formula	space group	theory	cell volume V [Å³]	number of formula units Z	volume per atom [Å³]
tetragonal La-Rh-In-Bi compound LaRh2InBi	I4mm, tetragonal	MACE-MPA-0 (machine-learned potential)	234.9	2	23.49